DFT results

| Crystal | Space group | Functional | Opposite-spin valence band edge below the VBM [eV] | Opposite-spin CBM relative to the overall CBM [eV] |
|---|---|---|---|---|
| EuBiW2O9 | Pnma, orthorhombic | r2SCAN meta-GGA | 0.01 | 3.02 |
| Rb4La3CeS8 | R-3m, rhombohedral | r2SCAN+rVV10 | 2.00 | 0.04 |
| CaMnSiO4(OH) | P212121 | r2SCAN+U | 1.88 | 1.46 |
| Na2CuP4O12 | C2/c, monoclinic | r2SCAN+U | 0.07 | 2.88 |
| K2CdNp3O12 | P-1 | r2SCAN+U | 0.03 | 0.01 |